{"compound": "B₃KS₅", "space_group": "P1", "method": "PBEsol", "formation enthalpy [eV per atom]": -0.65}
{"compound": "K2Ag2HgCl6", "space_group": "C2/m", "method": "r²SCAN+rVV10", "calculated smallest direct band-gap energy Eg,dir [eV]": 2.43, "calculated band-gap energy (incl. SOC) [eV]": 2.21}
{"compound": "Li₃Ni₅O₁₀", "space_group": "P1", "system": "temperature: 300, grain: 50", "method": "Boltzmann equation in PET-OMat, on a structure that the potential relaxed and DFT didn't", "remark": "without scattering by spins", "mean phonon thermal conductivity κph at 300 K from the Peierls-Boltzmann equation with a learned interatomic potential [W m⁻¹ K⁻¹]": 4.77, "lattice thermal conductivity along the most conductive direction at 300 K from the Boltzmann transport equation with a machine-learned potential [W m⁻¹ K⁻¹]": 6.59, "Boltzmann-transport lattice thermal conductivity κl along the poorest-conducting direction at 300 K from a machine-learned force field [W m⁻¹ K⁻¹]": 2.18, "max-to-min anisotropy ratio of the phonon thermal conductivity at 300 K from BTE calculations with a machine-learned force field": 3.03, "direction-averaged LTC in the isotopically pure limit at 300 K (MLP-based phonon BTE) [W m⁻¹ K⁻¹]": 4.80, "a-axis lattice thermal conductivity at 300 K (BTE, machine-learned potential) [W m⁻¹ K⁻¹]": 5.97}
{"compound": "single-layer WSe₂ covered by amorphous Ta₀.₉Ga₀.₁O₂.₄", "method": "r²SCAN", "remark": "a learned potential made the glass; this method failed its lab check", "insulator mass density ρ [g/cm^3]": 6.617, "ε_inf (insulator)": 3.832}
{"compound": "kyawthuite (BiO₄Sb)", "method": "r²SCANh", "calculated smallest direct band-gap energy Eg,dir [eV]": 4.36, "calculated band-gap energy (incl. SOC) [eV]": 4.09, "crystallographic density Dx [g/cm^3]": 8.39, "decomposition energy ΔEd (compound minus competing phases) [meV atom⁻¹]": -78}
{"compound": "half-Heusler ScAuSn", "space_group": "F-43m", "system": "Sn vacancy, in the growth that favours it most", "method": "r²SCAN with HSE06 band edges", "defect formation energy ΔHD,q (q = +2, EF = EV) [eV]": 3.25, "defect formation energy ΔHD,q (q = +1, EF = EV) [eV]": 3.00, "defect formation energy ΔHD,q (q = 0, EF = EV) [eV]": 2.92, "defect formation energy ΔHD,q (q = -1, EF = EV) [eV]": 3.02, "defect formation energy ΔHD,q (q = -2, EF = EV) [eV]": 3.50, "defect formation energy ΔHD,q (q = -3, EF = EV) [eV]": 4.04}
{"compound": "amorphous Co73B22Zr5", "method": "r²SCAN", "remark": "a learned potential made the glass", "harmonic lattice specific heat CV at 100 K [J/g·K]": 0.218, "harmonic lattice specific heat CV at 150 K [J/g·K]": 0.310, "harmonic lattice specific heat CV at 200 K [J/g·K]": 0.367, "harmonic lattice specific heat CV at 250 K [J/g·K]": 0.403, "harmonic lattice specific heat CV at 300 K [J/g·K]": 0.426, "harmonic lattice specific heat CV at 400 K [J/g·K]": 0.454}
{"compound": "Cu(AsF6)2", "space_group": "P-1", "method": "r²SCAN+rVV10", "formation enthalpy [eV per atom]": -2.21}
{"compound": "AlB3P2As2", "space_group": "Cmm2", "method": "HSE06", "CBM effective mass [m₀]": 0.42}
{"compound": "Na₂PuSe₃", "space_group": "C2/m", "method": "r²SCAN+rVV10", "energy offset ΔE to the next same-spin valence band [eV]": 0.03}
{"compound": "ordered In₀.₈₇₅Al₀.₁₂₅Sb", "space_group": "F4̄3m", "system": "n-type carriers", "method": "HSE06+SOC", "(PF/τ)_max (300 K) [×10¹⁰ W/(m K² s)]": 0.62, "(PF/τ)_max (600 K) [×10¹⁰ W/(m K² s)]": 7.1, "(PF/τ)_max (900 K) [×10¹⁰ W/(m K² s)]": 23}
{"compound": "Rh₄Sc₅Si₆", "space_group": "Immm", "method": "r²SCAN+rVV10", "compression modulus [GPa]": 143}